Calculated properties

## gallium sesquisulfide (space group P6122)
HSEsol results
calculated band gap: 3.1 eV
experiment: Ga2S3 (Cc): band gap = 3.2 eV

## OsRuB2 (space group P-3m1)
DFT-r2SCAN results
magnetic moment: 0.0 μB/atom

## calcium metatantalate (space group Pmc21)
DFT-PBE results
magnetic moment: 0.0 μB/atom

## rock-salt zinc telluride
DFT-PBE results
density: 6.67 g/cm³
energy above competing phases: 298 meV/atom
cohesive energy: 1.93 eV/atom
states at Fermi level: 0.59 per eV per atom
experiment: ZnTe (F-43m): cohesive energy = 106.3 kcal/mol; ZnTe (cubic, F-43m): density = 5.72 g/cm³ (298 K)

## MoZnB (space group Cmcm)
DFT-r2SCAN results
density: 8.19 g/cm³
cohesive energy: 4.68 eV/atom
states at Fermi level: 0.365 per eV per atom

## Cs6O2Te (space group P-31m)
the Bethe-Salpeter equation (on r2SCAN's bands) results
binding energy of the lowest singlet exciton by the Bethe-Salpeter equation: 0.385 eV
height of the first bright exciton above the lowest singlet: 333 meV
height of the lowest singlet exciton above the lowest triplet: 7.6 meV

## Ga (space group Cmce)
DFT-PBEsol results
lowest optical phonon at the zone centre (negative if imaginary): 69.18 cm⁻¹
electron-phonon coupling constant λ: 0.410
electrons' mean free path at 300 K: 13.59 nm
experiment: electron–phonon coupling constant = 0.4

## iron cobaltite spinel
DFT-r2SCAN results
formation energy: -1.4 eV/atom

## ordered Si0.25Ge0.75O2 (space group P-4m2)
SevenNet-0 (machine-learned potential) results
volume: 20 Å³/atom

## RaBr2 (space group P42/mnm)
r2SCAN+rVV10 results
magnetic moment: 0.0 μB/atom

## HgSnCl2 (space group P-3m1)
r2SCAN+rVV10 results
magnetic moment: 0.0 μB/atom

## DyPt2B (space group P6222)
DFT-PBE results
formation energy: -1.0 eV/atom

## Ag3PSe4 (space group Pmn21)
DFT-r2SCAN results
formation energy: -0.2 eV/atom

## Ni3Rb2S4 (space group Fmmm)
DFT-r2SCAN results
static dielectric constant: 9

## MoSrN2 (space group P4/nmm)
DFT-r2SCAN results
density: 5.82 g/cm³
cohesive energy: 4.96 eV/atom
states at Fermi level: 0.39 per eV per atom

## AlInScN3 (space group P3m1)
DFT-PBE results
remark: doubtful
hole mass (harmonic mean over directions): 0.708 m_e